Simulation summary

crystal, symmetry, case, functional, remark, result
CaBi₂Te₄, R3̄m, -, rev-vdW-DF2, -, calculated density 6.67 g/cm^3; energy above the convex hull of competing phases 22 meV/atom
UIrSi, Pnma, -, r2SCAN, -, calculated density 13.84 g/cm^3; cohesive energy of the solid 6.60 eV/atom; DOS at EF 0.45 per eV per atom
CaMg₂Cd₂, P4/mbm, "wavelength: 633, thickness: 10", "PBE, from the optical spectrum", -, free-carrier plasma energy 5.32 eV
Al₄P₃As, R3m, strained +3% in shear between [0001] and [112̄0], PET-MAD-S 1.6 (machine-learned potential), -, E(ε) − E(0) 2.282 meV/atom; shear stress 1.181 GPa
boron nitride, -, "ultrathin sheet, parallel-stacked bilayer, N on top of N", r²SCAN+rVV10, -, binding energy per unit area between the two layers 0.234 J/m2
Na₂BaP₂, I4/mmm, -, r2SCAN, -, average volume per atom 24.8 Å^3/atom
CoFe2SiN4, Pmn21, -, r2SCAN, -, E_f -0.39 eV/atom
ScAlN₂, R3m, "ε_[11̄00] = -1.6%, uniaxial", PBEsol, -, average lateral strain 0.474 %
InAlGa2Sb4, Pmm2, "Si substituting for Al, 1 in 4", PBE, doubtful, substitution energy 1.24 eV
KNa₃Ca₄B₄O₁₂, R3, -, "a learned potential, harmonic, on a structure that the potential relaxed and DFT didn't", -, "lowest Γ-point optical phonon frequency from a machine-learned potential (negative if imaginary) 71 cm-1; highest Γ-point phonon frequency without LO-TO splitting (machine-learning potential) 1285 cm-1; MLIP-predicted frequency of the softest cell-doubling mode (negative for an unstable mode) 53 cm-1; most negative phonon frequency (MLIP, 0 if no imaginary modes) 0 cm-1; highest phonon frequency from a machine-learned interatomic potential 1332 cm-1; average phonon frequency from a machine-learning interatomic potential 452 cm-1"
ZrNbSi, I4/mmm, -, r2SCAN, -, calculated density 6.48 g/cm^3; cohesive energy of the solid 6.40 eV/atom; DOS at EF 0.45 per eV per atom
Y₁₂Co₃Ni₄, R3, -, r2SCAN, -, calculated density 5.48 g/cm^3; energy above the convex hull of competing phases 85 meV/atom; cohesive energy of the solid 4.45 eV/atom; DOS at EF 0.88 per eV per atom